Simulation summary

Within GGA-PBEsol, CoPd5Si3 in Amm2 is found to have a K$_0$ of 203 GPa.
Within r²SCAN, Heusler Ni$_2$MnSi is found to have a bare Drude plasma energy of 6.42 eV, a ħω of the lowest plasmon of 17.73 eV, a solar absorptance α$_s$ (opaque) of 44 %, a VLT (10 nm film) of 34 % and an average imaginary part of the interband relative permittivity (800–2500 nm) of 9.9.
Within r2SCAN+SOC, mobile electrons in NaAl(PO$_4$)F in C2/c is found to have a maximum PF/τ at room temperature of 2.9 ×10¹⁰ W/(m K² s), a maximum PF/τ at 600 K of 8.1 ×10¹⁰ W/(m K² s) and a maximum PF/τ at 900 K of 15 ×10¹⁰ W/(m K² s).
Within r²SCAN, Ti$_5$Zn$_2$Ga in I4/mmm is found to have an electronic density of states at the Fermi level N(E$_F$) of 0.64 per eV per atom.
Ag$_2$HgIrF$_8$ in P2/m was studied in r2SCAN shifted to the HSE06 gap, where its calculated E$_{onset}$ − E$_g$ equals 0.04 eV, its photon energy hν at the 10 per micron onset of direct absorption equals 2.21 eV, its direct-transition absorption coefficient α(589 nm) equals 3.0 per μm and its limiting efficiency of a 0.5-micrometre-thick solar cell based on the direct absorption spectrum equals 23.2 %.
KPbPS$_4$ in Pnma was studied in r2SCAN+rVV10, where its mean Bader atomic volume of potassium equals 22.1 Å^3, its mean Bader atomic volume of lead equals 23.4 Å^3, its mean Bader atomic volume of phosphorus equals 9.8 Å^3 and its mean Bader atomic volume of sulfur equals 30.6 Å^3.
NbTaSnSe$_6$ in P3m1 was studied in r2SCAN+rVV10, where its frequency of the lowest Γ-point optical mode (negative values denote imaginary frequencies) equals 19.68 cm-1.
Within r2SCAN+rVV10, UAs2O6 in C2/m is found to have an energy above the convex hull of 23 meV/atom, a cohesion energy of 5.41 eV per atom, a calculated density of 6.55 g/cm3 and a formation enthalpy with spin-orbit coupling of -2.169 eV per atom.
W$_{Hf}$ in tetragonal perovskite strontium hafnate (1 in 6) was studied in optB88-vdW (remark: doubtful: the moment doesn't fit the electron count, so bands are partly filled on this k-mesh), where its cell spin magnetic moment equals 1.875 Bohr magnetons and its largest local spin magnetic moment μ$_{spin}$ equals 1.346 Bohr magnetons.
KAgSe in P4/nmm was studied in r2SCAN and r2SCAN+rVV10, where its electronic contribution to the dielectric constant equals 5.51, its ionic part of the relative permittivity equals 6.61, its n equals 2.35, its n$_{max}$ − n$_{min}$ equals 0.252, its sub-gap reflectivity R equals 0.162 and its electronic contribution to the polarizability equals 10.9 Å³ per formula unit.
Within r2SCAN+rVV10, Hg2AsCl2 in C2/m is found to have a principal component of the electric field gradient at the arsenic site of 10.8 ×10²¹ V/m², an As-site field-gradient asymmetry parameter of 0.07, a magnitude of the As quadrupole coupling constant of 81.6 MHz and a highest NQR transition frequency for As of 40.8 MHz.
TaFeSi (100) in Pnma (6.1 Å film) was studied in PBEsol+SOC (remark: doubtful: it includes the strain energy of another functional's geometry), where its specific surface energy equals 3.6 J/m2.
Within r2SCAN+rVV10, Fm-3m ScSb(100) on Pnma SrCaGe(001) is found to have a shortest interatomic distance across the interface of 2.81 Å and an interfacial dipole energy of 2.03 eV.
K$_2$NaNpO$_5$ in Immm was studied in r²SCAN, where its mean Bader atomic volume of potassium equals 19.8 Å^3, its mean Bader atomic volume of sodium equals 11.3 Å^3, its mean Bader atomic volume of neptunium equals 13.0 Å^3 and its mean Bader atomic volume of oxygen equals 17.9 Å^3.
amorphous Si19In14As7Se60 was studied in r2SCAN+rVV10 (remark: a learned potential made the glass; its conductivities tend to be high), where its Cahill-Watson-Pohl minimum thermal conductivity at room temperature equals 0.29 W/m-K, its Cahill-Pohl minimum thermal conductivity at high temperature equals 0.30 W/m-K, its longitudinal sound velocity equals 2.46 km s⁻¹ and its transverse sound speed c$_T$ equals 1.34 km s⁻¹.
TlCu2O2 in Imma was studied in r2SCAN+U, where its formation enthalpy equals -0.7 eV per atom.
Within r2SCAN+rVV10, YZnTe2 in Amm2 is found to have a d$_{NN}$(Zn–Te) of 2.67 Å and a d$_{NN}$(Y–Te) of 3.09 Å.
PbSn$_3$Se$_4$ in Cmmm was studied in r2SCAN+rVV10, where its n(Pb 6s) per atom summed over filled states equals 1.9, its DOS-weighted average of E − E$_F$ over occupied Pb 6s states equals -8.18 eV, its n(Pb 6p) per atom summed over filled states equals 1.7, its n(Sn 5s) per atom summed over filled states equals 1.9, its DOS-weighted average of E − E$_F$ over occupied Sn 5s states equals -6.33 eV and its n(Sn 5p) per atom summed over filled states equals 1.7.
AuBrF$_6$ in P2$_1$ was studied in HSE, where its calculated smallest direct gap equals 3.93 eV, its calculated E$_g$^SOC equals 3.94 eV and its calculated minimum direct band gap with spin-orbit coupling equals 3.97 eV.
PbTcI$_6$ in C2/m was studied in r2SCAN+rVV10 shifted to the HSE06 gap, where its calculated E$_{onset}$ − E$_g$ equals 0.14 eV, its photon energy hν at the 10 per micron onset of direct absorption equals 1.81 eV, its direct-transition absorption coefficient α(589 nm) equals 12 per μm and its limiting efficiency of a 0.5-micrometre-thick solar cell based on the direct absorption spectrum equals 26.7 %.
ordered Cs$_{0.5}$Li$_{0.5}$Cl in C2/c (at 300 K) was studied in r2SCAN+rVV10, where its lattice thermal conductivity κ$_L$ in the a direction equals 0.51 W/m-K, its lattice thermal conductivity κ$_l$ in the b direction equals 0.42 W/m-K and its c-axis lattice thermal conductivity equals 0.62 W/m-K.
Y$_4$Zr$_3$O$_{12}$ in P1 was studied in r²SCAN, where its stiffness coefficient c$_{45}$ equals -1.3 GPa, its stiffness coefficient c$_{46}$ equals 0.9 GPa and its stiffness coefficient c$_{56}$ equals 3.8 GPa.
Hf2TiO6 in P42/mnm was studied in r2SCANh (remark: without LO-TO splitting), where its highest optical phonon frequency at Γ equals 818 cm-1.
C16H13FO2S in P-1 was studied in r2SCAN+rVV10, where its energy above the convex hull equals 227 meV/atom, its cohesion energy equals 5.11 eV per atom and its calculated density equals 1.51 g/cm3.